Simulation summary

crystal & symmetry & theory & lowest Γ-point phonon frequency excluding acoustic modes (imaginary reported as negative) [cm⁻¹] & mean linear thermal expansivity at 300 K [ppm/°C] & basal-plane linear expansion coefficient α$_⊥$ at 300 K [ppm/°C] & linear thermal expansion coefficient parallel to the c axis at 300 K [ppm/°C] & heat-capacity-weighted average of the mode Grüneisen parameters at 300 K & C$_p$(300 K) [J/(mol K)] \\
\hline
Ba$_3$Se$_2$Te & P$\bar{3}$m1 & r²SCAN & 57.11 & 13.95 & 14.12 & 13.61 & 1.435 & 149.82 \\